Calculated properties

Calculations on RbZr5N6 (P-3m1, #164) with DFT (r2SCAN) yield a unit cell volume (Z = 1) of 160.9 Å³.

Calculations on Ag2PtCl6 (Fm-3m, #225) with WC yield a volume of the conventional unit cell of 791.1 Å³ and a number of atoms in the cell of 36.

With DFT (r2SCAN), we obtain for K2Nb3Se6 (R32) a unit cell volume (hexagonal axes, 33 atoms) of 812.8 Å³.

With DFT (r2SCAN), we obtain for Mg2HgN2 (I4/mmm, #139) a volume of the conventional unit cell of 129.3 Å³ and a number of formula units Z of 2.

Calculations on Li4MgBi3 (I4/mmm) with PET-OMat-S (machine-learned potential) yield a unit cell volume (16 atoms) of 369.0 Å³.

Calculations on Si3Ge (Imm2) with SevenNet-0 (machine-learned potential) yield a volume of the conventional unit cell of 340.9 Å³ and a number of atoms in the cell of 16.

Calculations on Cu2HgPbS2Te2 (Fmm2) with DFT (r2SCAN) yield a volume of the unit cell of 848.8 Å³ and a number of formula units Z of 4.

Calculations on LiRbHgTe (F-43m, #216) with SevenNet-0+D3(BJ) (machine-learned potential) yield a volume of the unit cell (Z = 4) of 501.1 Å³ and a volume per atom of 31.32 Å³.

With DFT-LDA, we obtain for RbAlBiH (P3m1) a cell volume (4 atoms) of 103.9 Å³.

Calculations on Cd4ZnSe5 (I-4) with hybrid DFT (HSE06) yield a volume of the unit cell (20 atoms) of 554.0 Å³.

Calculations on Sc4Pd4SnPb (P4/m, #83) with DFT (r2SCAN) yield a conventional cell volume of 192.9 Å³ and a number of formula units Z of 1.

Calculations on Cr3Ir7 (P21/m, #11) with DFT (r2SCAN) yield a unit-cell volume (20 atoms) of 273.2 Å³.

With DFT (PBEsol), we obtain for Nb2Al3 (Fdd2, #43) a unit cell volume of 642.9 Å³, a number of formula units Z of 8 and a volume per atom of 16.07 Å³.

Calculations on 2H-MoTe2 with DFT-LDA yield a conventional cell volume (6 atoms) of 142.3 Å³.

With hybrid DFT (HSE06), we obtain for LaSc2Al3 (P4/mmm, #123) a unit cell volume (6 atoms) of 130.7 Å³.

Calculations on Pt4NiPd3Si4 (I-42m) with DFT (r2SCAN) yield a unit-cell volume of 338.7 Å³, a number of formula units Z of 2 and a volume per atom of 14.11 Å³.

Calculations on Mn2Al2PbSi (P4mm) with DFT-LDA yield a unit cell volume (6 atoms) of 92.25 Å³.

With r2SCAN+D4, we obtain for Y2Cu2O2(OH)SeS (R3m, #160) a conventional cell volume (hexagonal axes, 60 atoms) of 877.8 Å³ and a volume per atom of 14.63 Å³.

With DFT-LDA, we obtain for Zn2SeTe (P-4m2) a volume of the unit cell of 96.13 Å³, a number of formula units Z of 1 and a volume per atom of 24.03 Å³.

Calculations on TiPt2Se6 (P-3m1, #164) with HSE06+D3(BJ) yield a unit-cell volume of 179.7 Å³ and a number of atoms in the cell of 9.

With DFT (r2SCAN), we obtain for Ba3Cd2Zn4O9 (Immm, #71) a volume of the unit cell of 510.8 Å³ and a number of formula units Z of 2.

Calculations on MgPd5Cu2 (I4/mmm) with HISS yield a unit-cell volume of 230.8 Å³, a number of atoms in the cell of 16 and a volume per atom of 14.43 Å³.

With DFT (r2SCAN), we obtain for Hf3C2N (I4/mmm, #139) a cell volume V (12 atoms) of 145.5 Å³ and a volume per atom of 12.12 Å³.

Calculations on Rb4N2Cl3 (C2/c, #15) with r2SCAN+rVV10 yield a unit cell volume (36 atoms) of 1123 Å³.